| crystal | symmetry | functional | remark | result | lab value |
|---|---|---|---|---|---|
| tetragonal Nb₂NiRuSn₂ | I4̄2d | r²SCAN | - | energy above hull 0.0 meV/atom; cohesive energy 5.40 eV/atom; density 8.62 g/cm³; formation energy with spin-orbit coupling -0.346 eV/atom | - |
| hexagonal AsKZn | P6₃/mmc | r2SCAN+rVV10 | - | energy above hull 0.0 meV/atom; cohesive energy 2.48 eV/atom; density 3.86 g/cm³ | - |
| rhombohedral Bi₂CdO₆Zr | R3 | r²SCAN | - | energy above hull 48 meV/atom; cohesive energy 4.81 eV/atom; density 8.03 g/cm³; formation energy with spin-orbit coupling -1.878 eV/atom | - |
| rhombohedral Dy₃HfS₈Tl₃ | R3̄m | r2SCAN+rVV10 | 4f levels left out | energy above hull 9 meV/atom; density 6.42 g/cm³; formation energy with spin-orbit coupling -1.713 eV/atom | - |
| monoclinic Cl₃H₂Tl | C2/c | r²SCAN | - | energy above hull 5 meV/atom; cohesive energy 2.56 eV/atom; density 3.79 g/cm³; formation energy with spin-orbit coupling -0.756 eV/atom | - |
| Tl2MoOF5 | I4mm | r2SCAN+U+rVV10 | - | energy above hull 18 meV/atom; density 6.56 g/cm³; formation energy with spin-orbit coupling -2.255 eV/atom | - |
| monoclinic CsHgI₄In | P2₁/m | r2SCAN+rVV10 | - | energy above hull 57 meV/atom; cohesive energy 2.28 eV/atom; density 5.00 g/cm³; formation energy with spin-orbit coupling -0.828 eV/atom | - |
| triclinic CsS₃SiTl | P1̄ | r2SCAN+rVV10 | - | energy above hull 0.0 meV/atom; cohesive energy 3.90 eV/atom; density 4.33 g/cm³; formation energy with spin-orbit coupling -1.012 eV/atom | - |
| monoclinic C₁₂H₁₂Br₂CdN₂ | C2/c | r2SCAN+rVV10 | - | energy above hull 145 meV/atom; cohesive energy 4.80 eV/atom; density 2.36 g/cm³ | - |
| B6N6H10 | C2/c | r2SCAN+rVV10 | - | energy above hull 123 meV/atom; cohesive energy 4.74 eV/atom; density 1.32 g/cm³ | - |
| CsCu2I3 | Cmcm | r2SCAN+rVV10 | - | energy above hull 6 meV/atom; cohesive energy 2.96 eV/atom; density 5.23 g/cm³; formation energy with spin-orbit coupling -0.712 eV/atom | density 5.01 g/cm³ (single crystal) |
| triclinic C₉H₁₁Cd₂NO₁₃ | P1̄ | r2SCAN+rVV10 | - | energy above hull 102 meV/atom; cohesive energy 4.80 eV/atom; density 2.78 g/cm³ | - |
| orthorhombic As₂Fr₃In | Ibam | r2SCAN+rVV10 | - | energy above hull 4 meV/atom; density 6.21 g/cm³; formation energy with spin-orbit coupling -0.564 eV/atom | - |
| orthorhombic CsO₆TaU | Imma | r²SCAN | - | energy above hull 0.0 meV/atom; cohesive energy 6.55 eV/atom; density 6.83 g/cm³; formation energy with spin-orbit coupling -3.122 eV/atom | - |
| cubic Bi₁₂O₂₀Ti | I23 | r²SCAN | - | energy above hull 0.0 meV/atom; cohesive energy 4.18 eV/atom; density 8.96 g/cm³; formation energy with spin-orbit coupling -1.329 eV/atom | density 9.1 g/cm³ (sillenite, single crystal, pycnometry) |
| monoclinic tantalum(IV) selenide (TaSe₂) | C2/m | r2SCAN+rVV10 | - | energy above hull 56 meV/atom; cohesive energy 5.46 eV/atom; density 8.47 g/cm³; formation energy with spin-orbit coupling -0.880 eV/atom | TaSe2 (2H, P63/mmc): density 8.66 g/cm³ |